DFT results

Crystal & Symmetry & Case & Functional & Remark & Result \\
\hline
Tl$_{4}$YAc$_{3}$S$_{8}$ & R-3m, No. 166 & - & r2SCAN+rVV10 & - & principal EFG component V$_{zz}$ at the Y site 1.66 ×10²¹ V/m²; asymmetry parameter of the electric field gradient at Y 0.00; principal EFG component V$_{zz}$ at the Ac site 16.3 ×10²¹ V/m²; asymmetry parameter of the electric field gradient at Ac 0.37 \\
Ta$_{4}$Nb$_{3}$Mo$_{2}$ & P-1, No. 2 & - & DFT-r2SCAN & - & 5d-projected local density of states at the Fermi level per eV per tantalum atom 0.97; 4d-projected local density of states at the Fermi level per eV per niobium atom 0.91; 4d-projected local density of states at the Fermi level per eV per molybdenum atom 0.59 \\
gold(II) fluoride (AuF$_{2}$) & Cmce, No. 64 & - & optB88-vdW & - & average volume per atom 16 Å³/atom \\
Ba$_{2}$TaO$_{4}$(001) surface & I4/mmm, No. 139 & top layer BaO, then TaO$_{2}$ & DFT-r2SCAN & - & surface energy σ 0.4 J m-2 \\
Ru$_{2}$B$_{3}$(10-10) on a MgF$_{2}$(110) substrate & - & - & r2SCAN+rVV10 & this method failed a lab check: work of separation & work of interfacial separation 0.68 J m-2 \\
PdCuAuGa & Pmmm & - & DFT-r2SCAN & - & imaginary part of the interband dielectric function at 3 eV 9.4; imaginary part of the interband dielectric function at 5 eV 7.1 \\
SnS2 & Fd-3m & -3.6% uniaxial strain along [001] & DFT (LDA) & - & elastic strain energy 4.836 meV/atom; uniaxial stress (+ tensile, − compressive) -1.851 GPa \\
defect stannite zinc indium selenide & - & - & r2SCAN+rVV10 & - & average Bader volume per Zn atom 14.9 Å3; average Bader volume per In atom 20.8 Å3; average Bader volume per Se atom 33.0 Å3 \\
Bi2FePdO6 & P21/c & - & r2SCAN+U & - & average volume per atom 12 Å³/atom \\
C6H5IN2O2 & P-1 & - & r2SCAN+rVV10 & - & avg. Bader charge (C) 0.09 e; avg. Bader charge (H) 0.24 e; avg. Bader charge (O) -0.52 e; avg. Bader charge (N) -0.45 e; avg. Bader charge (I) 0.18 e \\
Ba$_{5}$P$_{4}$ & Cmce, No. 64 & vacancy-mediated Ba self-diffusion, ion charge: 2, path: the easiest & HSE06 on a learned potential's paths & - & diffusion barrier 0.70 eV \\
Ca2Mg2Cu3 & C2/m & - & DFT-r2SCAN & - & imaginary part of the interband dielectric function at 0.5 eV 114; imaginary part of the interband dielectric function at 0.75 eV 53; imaginary part of the interband dielectric function at 1 eV 29; imaginary part of the interband dielectric function at 1.25 eV 17; imaginary part of the interband dielectric function at 1.5 eV 11; imaginary part of the interband dielectric function at 2 eV 7.0 \\
caesium metaborate (CsBO$_{2}$) & R-3c, No. 167 & - & DFT-r2SCAN & - & B$_{0}$ 27 GPa \\
BaCa$_{2}$V$_{2}$O$_{8}$ & R-3, No. 148 & - & DFT-r2SCAN & - & ion-clamped dielectric constant 3.69; ionic permittivity 9.27; index of refraction (n) 1.92; Δn 0.016; R (below E$_{g}$) 0.099; electronic polarizability volume 20.0 Å³ per formula unit \\
Pd$_{2}$Ga$_{3}$ & P6$_{3}$/mmc, No. 194 & - & rMS-RPBEl & - & density of states within about 0.2 eV of the Fermi energy 0.375 states/eV per atom \\
D03 Fe$_{3}$Ga & - & - & DFT-PBEsol & - & electrical resistivity at 300 K 12 uOhm cm \\